First-principles data

Calculations on cubic AlRuFeNb (F-43m, No. 216) (at 300 K) with r²SCAN yield a κ_lat of 38 W m-1 K-1, a lattice thermal conductivity κ_pure of isotopically pure material of 43 W m-1 K-1, a κL at 100 nm grain size of 21 W m-1 K-1, a thermal diffusivity α (lattice only) of 14 mm²/s, a ρc_v of 2.69 MJ/(m³ K) and a heat-capacity-weighted relative anharmonic linewidth (% of phonon frequency) of 0.23.
Calculations on orthorhombic MnBiBa2S5 (Cmc2_1, No. 36) (at 300 K) with r2SCAN+rVV10 yield an a-axis lattice thermal conductivity of 2.0 W m-1 K-1, a lattice thermal conductivity along the b axis of 0.65 W m-1 K-1 and a κL along c of 0.72 W m-1 K-1.
With r²SCAN, we obtain for tetragonal Bi5Co5Nb4 (I-4, No. 82) (at 300 K) a κ_lat of 7.4 W m-1 K-1, a lattice thermal conductivity κ_pure of isotopically pure material of 7.4 W m-1 K-1, a κL at 100 nm grain size of 3.8 W m-1 K-1, a thermal diffusivity α (lattice only) of 3.7 mm²/s, a ρc_v of 2.01 MJ/(m³ K) and a heat-capacity-weighted relative anharmonic linewidth (% of phonon frequency) of 0.62.
With r2SCAN+rVV10, we obtain for monoclinic Sn2Se3S (Pm, No. 6) (at 600 K) a κ_lat of 3.2 W m-1 K-1, a lattice thermal conductivity κ_pure of isotopically pure material of 3.2 W m-1 K-1, a κL at 100 nm grain size of 2.4 W m-1 K-1, a thermal diffusivity α (lattice only) of 2.0 mm²/s, a ρc_v of 1.60 MJ/(m³ K) and a heat-capacity-weighted relative anharmonic linewidth (% of phonon frequency) of 4.0.
With r2SCAN+U, we obtain for cubic Pt2Co2O7 (Fd-3m, No. 227) (at 600 K) (remark: metallic, and in good metals electrons carry most of the heat; the lattice part leaves out scattering by electrons, so may be too high) a κ_lat of 3.5 W m-1 K-1, a lattice thermal conductivity κ_pure of isotopically pure material of 3.5 W m-1 K-1, a κL at 100 nm grain size of 2.9 W m-1 K-1, a thermal diffusivity α (lattice only) of 0.94 mm²/s, a ρc_v of 3.66 MJ/(m³ K) and a heat-capacity-weighted relative anharmonic linewidth (% of phonon frequency) of 6.1.
Calculations on magnesium metasilicate post-perovskite (at 600 K) with r²SCAN yield an a-axis lattice thermal conductivity of 13 W m-1 K-1, a lattice thermal conductivity along the b axis of 4.8 W m-1 K-1 and a κL along c of 8.5 W m-1 K-1.
With r2SCAN+rVV10, we obtain for Sr2ZnAsP (Cmc21) (at 300 K) an a-axis lattice thermal conductivity of 1.4 W m-1 K-1, a lattice thermal conductivity along the b axis of 0.53 W m-1 K-1 and a κL along c of 1.0 W m-1 K-1.
Calculations on trigonal MoSc2Ba3O9 (P-3m1, No. 164) (at 600 K) with r²SCAN yield an a-axis lattice thermal conductivity of 2.6 W m-1 K-1, a lattice thermal conductivity along the b axis of 2.6 W m-1 K-1 and a κL along c of 2.7 W m-1 K-1.